DFT results

Crystal  Symmetry  Case  Theory  Result
TaMn2Ga  P4/mmm  (001)-plane biaxial strain: +2.4%  LDA  orbital moment of the most magnetic element 0.053 μB; energy relative to the unstrained cell 14.05 meV/atom; mean in-plane stress, positive in tension 7.525 GPa
TiNiPt2  I4/mmm  -  r²SCAN  mean Bader charge (Ti) 1.64 e; mean Bader charge (Ni) 0.04 e; mean Bader charge (Pt) -0.84 e
RbLiHgS2  I-4m2  -  r²SCAN+rVV10 shifted to the HSE06 gap  calculated onset above band gap 0.09 eV; onset of direct absorption at 10 per μm 3.02 eV; direct absorption at 589 nm 0.50 per μm; efficiency of an ideal solar cell 0.5 μm thick by direct absorption 18.8 %
BeZn2Se2Te  P3m1  -  TM  electron effective mass 0.15 electron masses